K2CoBr2F2 in C2/m by HSE06 => maximum magnitude of the atomic-sphere moment μ(Co) 2.53 μ_B